First-principles data

* YbCo2Si2 (I4/mmm): DFT-r2SCAN V_zz(Co) -3.04 ×10²¹ V/m², asymmetry parameter η of the Co EFG tensor 0.00, absolute value of the nuclear quadrupole coupling constant of cobalt 30.8 MHz, position of the highest-frequency peak in the cobalt NQR spectrum 6.61 MHz, V_zz(Si) 2.05 ×10²¹ V/m², asymmetry parameter η of the Si EFG tensor 0.00
* Ca2MgSe3 (Immm): PET-MAD-S 1.6 (machine-learned potential) bulk modulus 55 GPa
* hexagonal MnSb(10-11)/tetragonal PbClF(001): r2SCAN+rVV10 (remark: this method failed a lab check: work of separation) ideal work of separation (W_sep) 0.628 J/m^2
* Tl3SBr (C2/m): r2SCAN+rVV10 VB1–VB2 splitting 0.28 eV
* Ta5V (Cmmm): DFT-r2SCAN enthalpy of formation 0.01 eV/atom
* Na2W2O7 (sodium ditungstate) (Cmc2_1): DFT-r2SCAN bulk modulus 88 GPa
* Y5SnSe4 (I4/m): r2SCAN+rVV10 σ_abs/V for a small spherical nanoparticle in water at λ = 400–700 nm 19 μm²/μm³, σ_abs/V for a small spherical nanoparticle in water at λ = 700–1350 nm 21 μm²/μm³
* Ga4Al2PSb5 (P3m1): r2SCAN+rVV10+SOC enthalpy of formation -0.22 eV/atom
* C15H9BrN2O (P-1): r2SCAN+rVV10 elastic constant C11 17.7 GPa, elastic constant C12 8.1 GPa, elastic constant C13 13.5 GPa, elastic constant C22 16.9 GPa, elastic constant C23 14.1 GPa, elastic constant C33 28.0 GPa
* WCl6 (tungsten hexachloride) (P-3m1): r2SCAN+rVV10 and r2SCAN Fröhlich α (electrons) 1.63, stabilisation energy of the electron polaron 61 meV, polaronic electron mass 1.5 m_0, Fröhlich electron-phonon coupling parameter for holes 2.11, polaron binding energy E_p (holes) 79 meV, m* (hole polaron) 3.0 m_0
* K2TlCuCl6 (I4/m): r2SCAN+rVV10 spin contribution to the total magnetic moment with SOC 0.06 μB per formula unit
* ScPtNiCu (Pmmm): DFT-PBEsol (remark: without LO-TO splitting) highest optical phonon frequency at Γ 273 1/cm